Sᵢ in triclinic FeGeSi₃₀ (space group P1) was studied in the study of a defect (r2SCAN, against HSE06's band edges), where its ΔEf of the defect at midgap under optimal growth conditions for its formation equals 1.96 eV.
Gaᵢ in monoclinic Mg₂Ge₂As₃P (space group C2) was studied in the study of a defect (r2SCAN, against HSE06's band edges), where its ΔEf of the defect at midgap under optimal growth conditions for its formation equals 2.89 eV and its energy to form the interstitial from its elemental reservoir at a mid-gap Fermi level equals 2.03 eV.
Within the study of a defect (r2SCAN+rVV10, against HSE06's band edges, with one trapped carrier's self-interaction removed), P(S) in tetragonal CdBeS₂ (space group I4̄2d) is found to have a ΔEf of the defect at midgap under optimal growth conditions for its formation of 1.01 eV.
Hᵢ in cubic In₈AsP₇ (space group F4̄3m) was studied in the study of a defect (r2SCAN+rVV10, against HSE06's band edges), where its ΔEf of the defect at midgap under optimal growth conditions for its formation equals 1.52 eV.
Ni(Zr) in monoclinic zirconia was studied in the study of a defect (r2SCAN, against HSE06's band edges), where its ΔEf of the defect at midgap under optimal growth conditions for its formation equals 1.10 eV.
Interstitial Co in Ge2TeSe (space group Pm) was studied in the study of a defect (r2SCAN+rVV10, against HSE06's band edges), where its ΔEf of the defect at midgap under optimal growth conditions for its formation equals 2.01 eV and its energy to form the interstitial from its elemental reservoir at a mid-gap Fermi level equals 1.38 eV.
Interstitial H in cristobalite-like GeSe2 (space group I-42d) was studied in the study of a defect (r2SCAN+rVV10, against HSE06's band edges), where its ΔEf of the defect at midgap under optimal growth conditions for its formation equals 1.52 eV.